compound	symmetry	case	theory	remark	result
PtSnZrS6	P3m1	-0.5% biaxial strain in the (0001) plane	r2SCAN+D3(BJ)	-	calculated band gap 0.8 eV
Bi2SnPd	Cmmm	on the lattice of PdSnSb2	PET-OMat-S (machine-learned potential)	-	lowest optical phonon at the zone centre (negative if imaginary) 45.60 cm⁻¹
Ir4RhSc5	P4/mmm	-	r2SCAN meta-GGA	metallic, and in good metals electrons carry most of the heat	bulk over shear modulus 2.31; longitudinal sound speed 5.00 km/s; transverse sound speed 2.62 km/s; mean sound speed 2.93 km/s; Debye temperature 342 K; minimum lattice thermal conductivity 0.88 W/(m K)
BaCo2Cl6	C2/c	-	r2SCAN+U+rVV10	-	mean Bader basin volume (Ba) 26.4 Å³; mean Bader basin volume (Co) 13.2 Å³; mean Bader basin volume (Cl) 32.2 Å³
Sr3Pd4Zn4	I-43m	-	r2SCAN meta-GGA	-	interband ε2 (3 eV) 8.0; interband ε2 (5 eV) 3.9
PaI3Br	C2/m	-	r2SCAN+rVV10	-	electron density of states mass 12 m_e; effective density of conduction states at 300 K 1e+21 per cm³; distance to the next conduction band of its spin 0.00 eV; hole density of states mass 29 m_e; effective density of valence states at 300 K 3.9e+21 per cm³; distance to the next valence band of its spin 0.00 eV
Ba2CuHfSe5	Cmc21	-	HSE06 hybrid DFT	-	calculated band gap 0.0 eV
TaCuO3	C2/m	-	r2SCAN + SOC	The undoped crystal's own electrons and holes change the coefficient by 10 μV/K or more up to 10¹⁸ per cm³ at 900 K, and the second set's often at heavier doping and lower temperature too. Those values hang on the gap, and on giving electrons and holes the same relaxation time. r2SCAN usually makes a gap too narrow. HSE06 gives these bands a gap of 2.84 eV; The holes are so heavy that they may hop rather than move in bands, which the calculation assumes	undoped carriers of each sign (900 K) 4.6e+16 per cm³
AsPO5	P2_12_12_1	-	r2SCAN meta-GGA	-	bulk modulus 120 GPa
PuLa2Cs3S6	C2/m	-	r2SCAN+rVV10	-	sizes of spin moments (with spin-orbit coupling, Pu) 4.57 μB; net spin moment (with spin-orbit coupling) 4.85 μB per formula unit
RhBiLa2O6	P2_1/c	-	r2SCAN meta-GGA	-	field gradient Vzz (La) -14.1 ×10²¹ V/m²; field gradient's asymmetry (La) 0.48; quadrupole coupling size (La) 70.4 MHz; highest NQR line (La) 14.7 MHz; field gradient Vzz (Bi) 6.52 ×10²¹ V/m²; field gradient's asymmetry (Bi) 0.99
SnAlBrCl4	C2/m	-	r2SCAN+rVV10 shifted to the HSE06 gap	-	refractive index at 589 nm (along b) 1.85; refractive index at 589 nm (at 32° from c) 1.86; refractive index at 589 nm (at 57° from a) 1.91
SnIn4Se8	R3m	+1.5% uniaxial strain along [1-100]	DFT (PBEsol)	-	volume 27 Å³ per atom
Mo2AgAcO8	P-3m1	-	r2SCAN meta-GGA	-	r2SCAN gap without the coupling 3.61 eV
SnAg6Te4	Fmm2	-	r2SCAN+rVV10	-	interband ε2 (0.5 eV) 1.5; interband ε2 (0.75 eV) 2.8; interband ε2 (1 eV) 4.2; interband ε2 (1.25 eV) 8.0; interband ε2 (1.5 eV) 11; interband ε2 (2 eV) 17
AgCuHgSiTe4	I-4	-	PET-OMat-S (machine-learned potential)	-	volume 31 Å³ per atom
C6H6AgClN4O4	P-1	-	r2SCAN+rVV10	-	bulk over shear modulus 2.32; longitudinal sound speed 4.00 km/s; transverse sound speed 2.09 km/s; mean sound speed 2.34 km/s; Debye temperature 316 K; minimum lattice thermal conductivity 0.94 W/(m K)
Sn2NiCa2	C2/m	-	r2SCAN meta-GGA	-	volume 25 Å³ per atom
Ir3Rh3Nb2	Pmmm	-	r2SCAN meta-GGA	-	permittivity at 633 nm (ε1) 12; permittivity at 633 nm (ε2) 51
LaGa2	I41/amd	-	r2SCAN meta-GGA	-	permittivity at 633 nm (ε1) 6.5; permittivity at 633 nm (ε2) 18
ordered Cd0.2Zn0.8Se0.8S0.2	R3m	-	r2SCAN+rVV10	-	energy of formation -0.8 eV per atom
AuCuCaSr	Amm2	-	r2SCAN meta-GGA	-	interband ε2 (3 eV) 5.4; interband ε2 (5 eV) 3.3
Cmce Ga(001) on F-43m GaP(111)B	-	-	r2SCAN+rVV10	this method failed a lab check: work of separation	work of separation 1.51 J/m²
PtTeF2	P21/m	-	r2SCAN+rVV10	-	mean distance from the F site to its first shell of neighbours 2.176 Å
zinc-blende AlAs	F-43m	-	r2SCAN meta-GGA	-	relative energy of the rock-salt form 367 meV per atom
Ga12FeSc4	Im-3m	-	r2SCAN meta-GGA	-	electrons per atom (filled shells, Ga 4p) 2.2; band centre from the Fermi level (filled shells, Ga 4p) -3.83 eV
Zn3HgBeSe5	C2	Imm2 order with 20% unlike pairs	DFT (PBEsol)	doubtful: it relaxed to a cell whose proportions differ from the given one's by over 8%	energy relative to the Imm2 order with 40% unlike pairs -1.414 meV/atom
RbNTeO3F4(100) slab	P-1	terminated by O over O, a half layer of N2F4 and Rb	r2SCAN meta-GGA	-	outer atoms move out from slab middle (O) -0.13 Å
VCuTe2	P2_1/m	-	r2SCAN meta-GGA	-	mean Bader charge (Cu) 0.16 e; mean Bader charge (V) 1.14 e; mean Bader charge (Te) -0.65 e
Pd3Fe	R-3m	-	r2SCAN meta-GGA	metallic, and in good metals electrons carry most of the heat	bulk over shear modulus 2.91; longitudinal sound speed 4.90 km/s; transverse sound speed 2.38 km/s; mean sound speed 2.67 km/s; Debye temperature 327 K; minimum lattice thermal conductivity 0.91 W/(m K)
Hf3Ge3N8	R-3m	-	DFT (PBEsol)	-	lowest optical phonon at the zone centre (negative if imaginary) 88.81 cm⁻¹; mean electronic relative permittivity 8.713; long-wavelength refractive index (mean over directions) 2.952; birefringence (extraordinary less ordinary index) -0.005
Ba2Pt4AgBi3	P-4m2	-	r2SCAN+rVV10	-	mean Bader charge (Ba) 1.33 e; mean Bader charge (Pt) -0.92 e; mean Bader charge (Ag) -0.01 e; mean Bader charge (Bi) 0.34 e